DFT results

Within r2SCAN, KNaPaF6 (space group P-3) is found to have a conventional cell volume (Z = 2) of 263.9 Å³.
RbNbO3 (rubidium niobate) (space group P4mm, tetragonal) was studied in r2SCAN, where its conventional cell volume equals 81.20 Å³, its number of atoms in the cell equals 5 and its volume per atom equals 16.24 Å³.
Sr2HgBi2 (space group Ibam, orthorhombic) was studied in MACE-MPA-0 (machine-learned potential), where its conventional cell volume equals 735.0 Å³, its number of atoms in the cell equals 20 and its volume per atom equals 36.75 Å³.
Within LDA, Ge2SbAlTe5 (space group P3m1, trigonal) is found to have a conventional cell volume of 238.5 Å³, a number of formula units Z of 1 and a volume per atom of 26.50 Å³.
Within r2SCAN, Y2Bi12PtRuO24 (space group R-3, rhombohedral) is found to have a conventional cell volume (hexagonal axes) of 1992 Å³ and a number of atoms in the cell of 120.
CuAu-ordered InGaP2 (space group P-4m2) was studied in r2SCAN+rVV10, where its conventional cell volume equals 90.68 Å³ and its number of formula units Z equals 1.
Ti12CuNi3 (space group I4/mmm) was studied in EAM (force field), where its conventional cell volume (Z = 2) equals 513.1 Å³.
Within r2SCAN, NiPd4AlAs (space group P4/mmm, tetragonal) is found to have a conventional cell volume (7 atoms) of 102.9 Å³ and a volume per atom of 14.70 Å³.
VWN3 (space group P63mc) was studied in r2SCAN, where its conventional cell volume (Z = 2) equals 108.7 Å³.
BiGa2AlN4 (space group C2, monoclinic) was studied in r2SCAN, where its conventional cell volume (16 atoms) equals 209.7 Å³.
PbTi2SnO6 (space group P4/mmm, tetragonal) was studied in PBEsol, where its conventional cell volume (Z = 1) equals 119.5 Å³.
Sr2O(CN2) (space group Ibam, orthorhombic) was studied in rev-vdW-DF2, where its conventional cell volume equals 390.0 Å³ and its number of atoms in the cell equals 24.
Within optPBE-vdW, Cd4SnSe2Te3 (space group R-3m, rhombohedral) is found to have a conventional cell volume (hexagonal axes, Z = 3) of 840.1 Å³.
La2GaSi (space group Pmc21) was studied in r2SCAN, where its conventional cell volume equals 215.0 Å³, its number of formula units Z equals 2 and its volume per atom equals 26.87 Å³.
Within HSE06+D3, cubic Sc2O3 (space group Ia-3) is found to have a conventional cell volume (80 atoms) of 926.4 Å³.
La2RhZnIn (space group P21/m, monoclinic) was studied in r2SCAN, where its conventional cell volume (10 atoms) equals 255.9 Å³ and its volume per atom equals 25.59 Å³.
CaSn(BO3)2 (space group R-3, rhombohedral) was studied in r2SCAN, where its conventional cell volume (hexagonal axes) equals 330.6 Å³, its number of formula units Z equals 3 and its volume per atom equals 11.02 Å³.
Within HSE06, CsK5H4F2 (space group C2/m, monoclinic) is found to have a conventional cell volume (24 atoms) of 548.9 Å³ and a volume per atom of 22.87 Å³.
PdRhTe (space group P21/m, monoclinic) was studied in r2SCAN, where its conventional cell volume (6 atoms) equals 106.8 Å³.
La3MoAs5 (space group Pnma, orthorhombic) was studied in r2SCAN+rVV10, where its conventional cell volume equals 933.8 Å³, its number of formula units Z equals 4 and its volume per atom equals 25.94 Å³.
Within PET-OMat-S (machine-learned potential), InGa5B2P8 (space group R3m) is found to have a conventional cell volume (hexagonal axes) of 916.8 Å³ and a number of formula units Z of 3.
Sr3CaCd4P6 (space group Cm, monoclinic) was studied in HSE06, where its conventional cell volume equals 672.9 Å³ and its number of atoms in the cell equals 28.
Sr2N (strontium subnitride) (space group R-3m, rhombohedral) was studied in PBEsol, where its conventional cell volume (hexagonal axes, 9 atoms) equals 258.2 Å³ and its volume per atom equals 28.68 Å³.
Within SG4, InAlSe2 (space group C2/c) is found to have a conventional cell volume of 385.7 Å³ and a number of formula units Z of 4.
Within PBEsol, BiSb3Te6 (space group Imm2, orthorhombic) is found to have a conventional cell volume of 622.0 Å³ and a number of atoms in the cell of 20.
Mg2SnGeO6 (space group Cm) was studied in rigid-ion Morse (force field), where its conventional cell volume equals 238.1 Å³ and its number of formula units Z equals 2.
Within r2SCAN, Zr4CoN2 (space group Cmcm, orthorhombic) is found to have a conventional cell volume of 420.6 Å³ and a number of formula units Z of 4.
Within PBEsol, IrPt (space group R-3m) is found to have a conventional cell volume (hexagonal axes, Z = 3) of 87.21 Å³ and a volume per atom of 14.53 Å³.
Within r2SCAN+D3(BJ), Be2Cd2Se3Te (space group Pmm2, orthorhombic) is found to have a conventional cell volume of 188.0 Å³ and a number of formula units Z of 1.
InGaPAs (space group Pmm2, orthorhombic) was studied in PET-OMAD-S (machine-learned potential), where its conventional cell volume equals 288.0 Å³ and its number of formula units Z equals 3.
Within MACE-MPA-0 (machine-learned potential), LiOsGe2O6 (space group Fm-3m, cubic) is found to have a conventional cell volume (Z = 4) of 458.1 Å³.
CaCu5-type YCu5 was studied in PET-OMAD-S (machine-learned potential), where its conventional cell volume (Z = 1) equals 85.71 Å³ and its volume per atom equals 14.29 Å³.